Q: What does r2SCAN give for a Vac_Nb^0 center in NbAuAl (P63/mmc) (supercell size: 36 atoms, reference: pure elements)?
A: The ΔE_f is 0.93 eV.

Task: estimate the r2SCAN result for Sr2ScCrAsO3 (P4/nmm).
Answer: bulk modulus B_0 89 GPa